Computed values

Task: estimate the r²SCAN + SOC result for ordered Mg₀.₅Hg₀.₅Te (R3m, rhombohedral) (remark: The undoped crystal's own electrons and holes change the coefficient by 10 μV/K or more up to 10¹⁸ per cm³ at 600 K and up to 10¹⁹ at 900 K, and the second set's often at heavier doping and lower temperature too. Those values, of which some even have their sign reversed, hang on the gap, and on giving electrons and holes the same relaxation time. r2SCAN usually makes a gap too narrow. HSE06 gives these bands a gap of 0.74 eV).
Answer: undoped Seebeck coefficient α at 300 K (scattering rate ∝ DOS) -709 μV K⁻¹, undoped Seebeck coefficient α at 600 K (scattering rate ∝ DOS) -353 μV K⁻¹ and undoped Seebeck coefficient α at 900 K (scattering rate ∝ DOS) -232 μV K⁻¹